Formula  Space group  System  Functional  Remark  Result
P3121 Te(10-10) on I4/mmm CaO2(001)  -  -  r2SCAN+rVV10 with HSE06 band edges  -  valence offset (film less substrate) 1.93 eV; conduction offset (film less substrate) -2.77 eV
cubic NiRuCuSi  F-43m  -  r2SCAN  -  states at the Fermi level 0.44 per eV per atom
cubic BAs(111)A/rhombohedral Th$_{3}$N$_{4}$(0001) interface, coincidence cell 2  -  -  r2SCAN+rVV10 with HSE06 band edges  -  valence offset (film less substrate) 0.928 eV; conduction offset (film less substrate) 0.448 eV
monolayer α-In2Se3 (octahedral In down) on NbSe2  -  -  r2SCAN+rVV10  -  unrelaxed work of separation 0.257 J/m²; spacing 3.361 Å; work function of the contact 5.789 eV; change of vacuum level on adding the sheet -1.391 eV
trigonal BaSb$_{2}$O$_{6}$  P-31m  -  r2SCAN  -  highest polar longitudinal frequency 681 cm-1
triclinic VBe$_{7}$Sn$_{8}$Sb$_{16}$  P1  -  r2SCAN  -  shear modulus 29 GPa; Young's modulus 72 GPa
Cu5O2(PO4)2  P-1  -  r2SCAN  -  highest phonon frequency 1171 cm-1; highest longitudinal phonon frequency at gamma 1171 cm-1; mean phonon frequency 426 cm-1; Debye temperature of the mean phonon frequency 818 K; widest phonon gap 226 cm-1; zero point energy 79.3 meV/atom
monoclinic Ba$_{8}$Au$_{5}$  C2/m  -  r2SCAN  -  mean energy of a set of vacancies 0.91 eV
tetragonal TlSe(211)/tetragonal AlInAs$_{2}$(100) [zincblende (110)] interface, coincidence cell 3  -  -  r2SCAN+rVV10 with HSE06 band edges  -  valence offset (film less substrate) 0.266 eV; conduction offset (film less substrate) -0.610 eV
ScTaIr₂Sb₂  Pmn2₁, no. 31  -  r2SCAN  -  electron Frohlich coupling 0.342; electron polaron binding 9.4 meV; electron polaron mass 0.64 m_e; hole Frohlich coupling 0.421; hole polaron binding 12 meV; hole polaron mass 0.77 m_e
Li2Mg2US6  C2/m  -  HSE06  -  calculated least direct gap 2.19 eV; calculated band gap with spin-orbit coupling 1.97 eV; calculated least direct gap with spin-orbit coupling 2.01 eV
monoclinic Ag$_{2}$HgGeTe$_{2}$Se$_{2}$  C2  V$_\text{Te}$ defect  HSE06  further charges may be stable  transition level above valence band (+2/0) 0.24 eV; transition level below conduction band (+2/0) 0.34 eV
CeAg₂I₈  C2/m, no. 12  -  r2SCAN+rVV10  -  nearest neighbours (I–I) 2.74 Å; nearest neighbours (Ag–I) 2.75 Å; nearest neighbours (Ce–I) 3.02 Å
CsCl-type BaTe  -  -  DD-RSH-CAM  -  calculated band gap 1.57 eV
D019 Fe$_{3}$Ga  -  under biaxial strain of -1.6% in the (10-10) plane  PBEsol  -  lattice constant c 4.046 Å; density 8.689 g/cm³; mean distance to the nearest neighbour 2.444 Å; shortest distance from Fe to its first shell of neighbours 2.407 Å; longest distance from Fe to its first shell of neighbours 2.670 Å; strain normal to the (10-10) plane 1.402 %
trigonal TiTaCAs  P-3m1  -  r2SCAN  -  states at Fermi level with spin-orbit coupling 0.17 per eV per atom
delta-Pu  Fm-3m  -  r2SCAN  -  states at Fermi level with spin-orbit coupling 2.80 per eV per atom
Gadox (Gd$_{2}$O$_{2}$S)  -  -  r2SCAN  -  lowest optical phonon at the zone centre (negative if imaginary) 104.7 cm⁻¹
hexagonal GaBS$_{2}$  P6$_{3}$mc  (11-24) facet  r2SCAN+rVV10  -  surface energy 0.60 J/m2
orthorhombic Sr$_{3}$Al$_{2}$N$_{4}$  Pnna  p-type conduction  r2SCAN+SOC  -  Seebeck coefficient at 300 K (doping 1e+18 per cm³) 716 μV/K; Seebeck coefficient at 300 K (doping 1e+19 per cm³) 517 μV/K; Seebeck coefficient at 300 K (doping 1e+20 per cm³) 319 μV/K; Seebeck coefficient at 300 K (doping 1e+21 per cm³) 124 μV/K
monoclinic C$_{4}$H$_{12}$Cl$_{3}$CuN$_{2}$  C2/c  -  HSE06  -  calculated least direct gap 4.71 eV; calculated band gap with spin-orbit coupling 4.67 eV
RbNaLiAs  R3m  -  r2SCAN+rVV10  -  electron mass (in the ab plane) 0.14 m_e; electron mass (along c) 0.17 m_e
monoclinic Rb$_{2}$CaNpO$_{4}$  P2/m  -  r2SCAN+U  -  volume 17.6 Å³/atom
tetragonal Ta$_{4}$Ir$_{5}$Sb$_{5}$  I-4  -  r2SCAN  signs depend on the cell's orientation  Pockels coefficient (r41) 0.39 pm/V; Pockels coefficient (r63) 0.36 pm/V; Pockels coefficient (r51) -0.28 pm/V; Pockels coefficient (r13) -0.23 pm/V